{"formula": "NbSiSe", "sg": "P4/nmm, No. 129", "xc": "r²SCAN+rVV10", "magnetic moment per atom [μB/atom]": 0.00}
{"formula": "GaAl2P2As", "sg": "I-4m2", "xc": "PET-OMAD-S (machine-learned potential)", "elastic stiffness coefficient c44 [GPa]": 52.34, "polycrystalline Poisson's ratio ν (Hill average)": 0.275, "Vickers hardness predicted by an empirical model [GPa]": 6.104, "polycrystalline longitudinal elastic wave velocity vl [km s⁻¹]": 6.173, "vt (polycrystal) [km s⁻¹]": 3.442, "θD from the mean sound velocity [K]": 412.7}
{"formula": "Cd5S4Br2", "sg": "P-4m2", "xc": "HSE06+D3", "magnetic moment per atom [μB/atom]": 0.00}
{"formula": "Zr3Ti3NiTe2", "sg": "P-62m, No. 189", "xc": "r²SCAN", "magnetic moment per atom [μB/atom]": 0.00}
{"formula": "ordered Ge0.25Si0.75O2", "sg": "Cmmm, No. 65", "case": "F(O) (site 3 of 3), 1 in 32", "xc": "SevenNet-0 (machine-learned potential)", "substitution energy [eV]": 0.43}
{"formula": "zinc-blende boron phosphide", "case": "-1% uniaxial strain along [111]", "xc": "GGA-PBEsol", "bulk modulus K [GPa]": 175, "experiment": "unstrained BP (F-43m): bulk modulus 172 GPa"}
{"formula": "AgMo", "sg": "P4/nmm, No. 129", "xc": "r²SCAN", "average volume per atom [Å³ per atom]": 16.7}
{"formula": "Ca2PbN2", "sg": "I4/mmm, No. 139", "xc": "GGA-PBEsol", "frequency of the lowest Γ-point optical mode (negative values denote imaginary frequencies) [1/cm]": -50.64}
{"formula": "NaLiZrF6", "sg": "P-31m, No. 162", "xc": "r²SCAN", "ε∞": 2.14, "minimum optical vibrational frequency [1/cm]": 92, "ω_max(Γ) with LO–TO splitting [1/cm]": 623, "polar coupling factor 1/ε(∞) − 1/ε(0)": 0.331}
{"formula": "ordered GaP0.5Sb0.5", "sg": "P-4m2, No. 115", "xc": "PET-OMAD-S (machine-learned potential)", "average volume per atom [Å³ per atom]": 24.0}
{"formula": "La2CoCrO6", "sg": "P21/c, No. 14", "xc": "r²SCAN+U", "E_f [eV per atom]": -2.87}
{"formula": "TiWMoAl", "sg": "F-43m, No. 216", "xc": "PET-OMAD-S (machine-learned potential)", "remark": "without LO-TO splitting", "ω_max(Γ) [1/cm]": 339}
{"formula": "MnNi2Be2", "sg": "P4mm", "xc": "r²SCAN", "remark": "the magnetic order is undecided", "largest atomic magnetic moment [μ_B]": 3.55, "spontaneous magnetization [T]": 0.15, "absolute spin polarisation at the Fermi level [%]": 27}
{"formula": "MoSi2-type Ti2Pd", "sg": "I4/mmm, No. 139", "case": "+0.75% biaxial strain in the (001) plane", "xc": "MEAM (force field)", "remark": "doubtful: it relaxed to a cell whose proportions differ from the given one's by over 8%", "frequency of the lowest Γ-point optical mode (negative values denote imaginary frequencies) [1/cm]": 187.3}
{"formula": "KLaBiFeO6", "sg": "C2/m, No. 12", "xc": "r²SCAN+U", "E_f [eV per atom]": -2.09}
{"formula": "HfO2: monoclinic HfO2 with 1 Mg and 1 O added, in charge state +2, structure 8a713b", "xc": "r²SCAN", "ΔE vs. initial structure [eV]": -0.42}